According to r2SCAN meta-GGA, Nb4W5 in C2/m has a Nb-site bond length averaged over the 8 nearest neighbours of 2.804 angstrom.

At the MS1 level, stannite-type Cu2HgSnS4 (at a pressure of 8 GPa) shows an absorption edge at α = 10 μm⁻¹ of 1.556 eV, a reflectance (589 nm) of 27.54 %, a n(589 nm) of 2.863, an extinction coefficient k at 589 nm of 0.939, a n(193 nm) of 2.139 and an extinction coefficient k at 193 nm of 1.565.

At the r2SCAN meta-GGA level, TbTmMgS4 (terbium thulium magnesium sulfide) in Imma (remark: 4f levels left out) shows a formation energy relative to the convex hull of 11 meV atom⁻¹ and a theoretical density of 4.68 g cm⁻³.

At the r2SCAN+rVV10 with HSE06 band edges level, Sr2Si(100) [Pnma] deposited on SrIn2O4(001) [Pnma] shows a barrier height for holes going from Sr2Si to SrIn2O4 of 3.63 eV and a barrier height for electrons going from SrIn2O4 to Sr2Si of 0.93 eV.

At the r2SCAN meta-GGA level, the intermetallic YScNi2Al(011) surface in Imm2 (terminated by Y over Ni) shows a WF of 2.85 eV.

According to r2SCAN meta-GGA, intermetallic CuIn3 in P2_1/m has a reflectivity (450 nm) of 86 %, a reflectivity (550 nm) of 85 %, a reflectivity (633 nm) of 84 % and a reflectivity (650 nm) of 84 %.

At the HSE06 hybrid DFT level, the (100) surface of Zn3Se2Te in I-4m2 (6.1 Å film) shows a computed min. direct gap of 2.499 eV.

At the HSE06+SOC level, MoTe4Br in P-1 shows a ratio of electrical conductivity to relaxation time at 600 K without doping of 4.7e-05 ×10¹⁸ per Ω m s and a ratio of electrical conductivity to relaxation time at 900 K without doping of 0.0051 ×10¹⁸ per Ω m s.